compound  theory  remark  result
CuGaS$_{2}$(103) (I$\bar{4}$2d) covered by Ru(0001) (P6$_{3}$/mmc)  r2SCAN+rVV10  this method failed a lab check: work of separation  W$_{sep}$ 2.56 J/m²
Fm-3m Pt(111) on Pm-3m YZn(111)  r2SCAN+rVV10  -  W$_{sep}$ 4.73 J/m²; shortest interfacial contact distance 2.50 Å; CPD 3.29 eV
OsAs$_{2}$(101) (Pnnm) covered by Al(100) (Fm$\bar{3}$m)  r2SCAN+rVV10  this method failed a lab check: work of separation  W$_{sep}$ 2.46 J/m²
ZrS$_{3}$(001) (P2$_{1}$/m) covered by CoAl(100) (Pm$\bar{3}$m)  r2SCAN+rVV10  this method failed a lab check: work of separation  W$_{sep}$ 2.92 J/m²
TiAlN$_{2}$(001) (P4/mmm) [rock salt (100)] covered by Ba$_{3}$SnO(100) (Pm$\bar{3}$m)  r2SCAN+rVV10  -  W$_{sep}$ 1.13 J/m²; shortest interfacial contact distance 2.78 Å; CPD 1.33 eV
LiF(100) (Fm$\bar{3}$m) covered by Th(100) (Fm$\bar{3}$m)  r2SCAN+rVV10  this method failed a lab check: work of separation  W$_{sep}$ 0.297 J/m²
Fm-3m TaC(100) on Pmc21 AlGaN2(010) [wurtzite (10-10)]  r2SCAN+rVV10  this method failed a lab check: work of separation  W$_{sep}$ 1.73 J/m²
MgTiO$_{3}$(10$\bar{1}$4) (R$\bar{3}$) covered by MgTi$_{2}$O$_{5}$(001) (Cmcm), fit 3  r2SCAN+rVV10  -  W$_{sep}$ 1.04 J/m²; shortest interfacial contact distance 1.92 Å; dipole potential step across the interface -1.27 eV
MoTe$_{2}$(0001) (P6$_{3}$/mmc) covered by BaTe(100) (Fm$\bar{3}$m)  r2SCAN+rVV10  -  W$_{sep}$ 0.326 J/m²; shortest interfacial contact distance 3.74 Å; dipole potential step across the interface -0.320 eV
SrS$_{2}$(100) (I4/mcm) covered by GdTaO$_{4}$(11$\bar{1}$) (P2/c)  r2SCAN+rVV10  -  W$_{sep}$ 1.25 J/m²; shortest interfacial contact distance 2.43 Å; dipole potential step across the interface -0.0401 eV
Ag$_{2}$ZnSnS$_{4}$(001) (I$\bar{4}$2m) covered by InPO$_{4}$(011) (Cmcm)  r2SCAN+rVV10  -  W$_{sep}$ 0.512 J/m²; shortest interfacial contact distance 2.13 Å; dipole potential step across the interface 0.501 eV
NbSi$_{2}$(0001) (P6$_{2}$22) covered by Li(100) (Im$\bar{3}$m)  r2SCAN+rVV10  -  W$_{sep}$ 1.81 J/m²; shortest interfacial contact distance 2.41 Å; CPD -0.987 eV
AgAlSe$_{2}$(101) (I$\bar{4}$2d) covered by Li$_{2}$Se(110) (Fm$\bar{3}$m)  r2SCAN+rVV10  -  W$_{sep}$ 0.664 J/m²; shortest interfacial contact distance 2.30 Å; dipole potential step across the interface -0.935 eV
Ru(0001) (P6$_{3}$/mmc) covered by YGa$_{2}$(0001) (P6/mmm)  r2SCAN+rVV10  -  W$_{sep}$ 3.74 J/m²; shortest interfacial contact distance 2.46 Å; CPD -0.626 eV
F-43m GaAs(100) on P42/nmc ZrO2(001)  r2SCAN+rVV10  -  W$_{sep}$ 0.516 J/m²; shortest interfacial contact distance 1.96 Å; dipole potential step across the interface 0.454 eV
ScNiBi(110) (F$\bar{4}$3m) covered by MgO(100) (Fm$\bar{3}$m)  r2SCAN+rVV10  -  W$_{sep}$ 0.767 J/m²; shortest interfacial contact distance 2.24 Å; dipole potential step across the interface -1.71 eV
SrMg$_{2}$As$_{2}$(10$\bar{1}$1) (P$\bar{3}$m1) covered by SrSe(100) (Fm$\bar{3}$m)  r2SCAN+rVV10  -  W$_{sep}$ 0.679 J/m²; shortest interfacial contact distance 2.64 Å; dipole potential step across the interface -0.309 eV
La$_{3}$TaO$_{7}$(001) (Cmcm) covered by Al(100) (Fm$\bar{3}$m)  r2SCAN+rVV10  this method failed a lab check: work of separation  W$_{sep}$ 1.01 J/m²
Fm-3m LaS(100) on Immm V3B4(110), fit 2  r2SCAN+rVV10  -  W$_{sep}$ 2.19 J/m²; shortest interfacial contact distance 2.55 Å; CPD -2.79 eV
CuGaO$_{2}$(01$\bar{1}$2) (R$\bar{3}$m) covered by Xe(100) (Fm$\bar{3}$m)  r2SCAN+rVV10  -  W$_{sep}$ 0.232 J/m²; shortest interfacial contact distance 3.49 Å; dipole potential step across the interface -0.332 eV
P63/mmc Er(0001) on Pm-3m PrCd(111)  r2SCAN+rVV10  -  W$_{sep}$ 2.07 J/m²; shortest interfacial contact distance 2.89 Å; CPD -0.32 eV
Fm-3m Rb2Te(110) on Cmcm AgCuS(010)  r2SCAN+rVV10  -  W$_{sep}$ 0.72 J/m²; shortest interfacial contact distance 2.52 Å; dipole potential step across the interface -2.26 eV
Cu(111) (Fm$\bar{3}$m) covered by YH$_{2}$(111) (Fm$\bar{3}$m), fit 2  r2SCAN+rVV10  -  W$_{sep}$ 2.02 J/m²; shortest interfacial contact distance 1.79 Å; CPD -1.99 eV
Fd-3m Ge(110) on Cmce P(010)  r2SCAN+rVV10  -  W$_{sep}$ 0.469 J/m²; shortest interfacial contact distance 2.42 Å; dipole potential step across the interface 0.160 eV
Fm-3m SrF2(111) on F-43m GaAs(111)B, fit 2  r2SCAN+rVV10  -  W$_{sep}$ 0.420 J/m²; shortest interfacial contact distance 1.93 Å; dipole potential step across the interface -0.689 eV
Ca$_{4}$Al$_{6}$O$_{13}$(100) (I$\bar{4}$3m) covered by TaB$_{2}$(10$\bar{1}$1) (P6/mmm), fit 2  r2SCAN+rVV10  this method failed a lab check: work of separation  W$_{sep}$ 0.849 J/m²
Cu$_{2}$ZnSnSe$_{4}$(001) (I$\bar{4}$) covered by Ba$_{3}$TiS$_{5}$(001) (I4/mcm)  r2SCAN+rVV10  -  W$_{sep}$ 1.20 J/m²; shortest interfacial contact distance 2.19 Å; dipole potential step across the interface -0.944 eV
V$_{5}$Si$_{3}$(101) (I4/mcm) covered by TbMg(111) (Pm$\bar{3}$m)  r2SCAN+rVV10  -  W$_{sep}$ 3.21 J/m²; shortest interfacial contact distance 2.58 Å; CPD -1.60 eV
Sr$_{2}$Nb$_{2}$O$_{7}$(010) (Cmc2$_{1}$) covered by SnF$_{4}$(001) (I4/mmm)  r2SCAN+rVV10  -  W$_{sep}$ 0.178 J/m²; shortest interfacial contact distance 2.59 Å; dipole potential step across the interface 0.112 eV
MgSe(100) (Fm$\bar{3}$m) covered by LaFeO$_{3}$(001) (Pnma)  r2SCAN+rVV10  -  W$_{sep}$ 1.01 J/m²; shortest interfacial contact distance 2.02 Å; dipole potential step across the interface -0.82 eV
C2/c Li3TaO4(001) on C2/m Ga2O3(100)  r2SCAN+rVV10  -  W$_{sep}$ 1.80 J/m²; shortest interfacial contact distance 1.94 Å; dipole potential step across the interface -0.385 eV
AgGaS$_{2}$(110) (I$\bar{4}$2d) covered by Bi(0001) (R$\bar{3}$m)  r2SCAN+rVV10  this method failed a lab check: work of separation  W$_{sep}$ 0.39 J/m²